When La₃Sb₂P [Fddd, No. 70] is calculated with r²SCAN+rVV10, the band center ε_5p − EF of occupied Sb states is -1.55 eV, the occupation n_3p per P atom is 4.0 and the band center ε_3p − EF of occupied P states is -1.90 eV. When Y3SbSe2 [P-3m1] is calculated with r²SCAN+rVV10, the band center ε_4p − EF of occupied Se states is -5.22 eV. We ran r²SCAN+rVV10 on Na₃AgU₂Se₆ [C2/m, No. 12] and found that its band center ε_4p − EF of occupied Se states is -2.90 eV. When Sc₄GaGeC₂ [P6̄m2, No. 187] is calculated with DFT (r2SCAN), the band center ε_4s − EF of occupied Ge states is -7.86 eV, the occupation n_4p per Ge atom is 2.9, the band center ε_4p − EF of occupied Ge states is -1.93 eV, the occupation n_2p per C atom is 3.5 and the band center ε_2p − EF of occupied C states is -1.77 eV. We ran DFT (r2SCAN) on Y₄AsPSe₂ [P2/m, No. 10] and found that its band center ε_3p − EF of occupied P states is -3.45 eV, its occupation n_4p per Se atom is 4.7 and its band center ε_4p − EF of occupied Se states is -4.81 eV.